DFT results

Calculations on Ag5(PO4)Te in P4/nmm with HSE06 + spin-orbit coupling yield a undoped Seebeck coefficient (900 K) of -71 μV/K.
With HSE06 + spin-orbit coupling, we obtain for Li2TaO3 in C2/m a undoped Seebeck coefficient (900 K) of 19 μV/K.
With r²SCAN + spin-orbit coupling, we obtain for alpha-SnO in P4/nmm (remark: The undoped crystal's own electrons and holes change the coefficient by 10 μV/K or more up to 10²⁰ per cm³ at 300 K, up to 10²⁰ at 600 K and up to 10²⁰ at 900 K, and the second set's often at heavier doping and lower temperature too. Those values, of which some even have their sign reversed, hang on the gap, and on giving electrons and holes the same relaxation time. r2SCAN usually makes a gap too narrow. HSE06 gives these bands a gap of 0.27 eV) a undoped Seebeck coefficient (300 K) of -108 μV/K, a undoped Seebeck coefficient (600 K) of -90 μV/K and a undoped Seebeck coefficient (900 K) of -81 μV/K.
Calculations on Cu2MgO4 in I41/a with r²SCAN + spin-orbit coupling (remark: The undoped crystal's own electrons and holes change the coefficient by 10 μV/K or more up to 10¹⁸ per cm³ at 600 K and up to 10¹⁹ at 900 K, and the second set's often at heavier doping and lower temperature too. Those values, of which some even have their sign reversed, hang on the gap, and on giving electrons and holes the same relaxation time. r2SCAN usually makes a gap too narrow; The holes are so heavy that they may hop rather than move in bands, which the calculation assumes) yield a undoped Seebeck coefficient (600 K) of -477 μV/K and a undoped Seebeck coefficient (900 K) of -376 μV/K.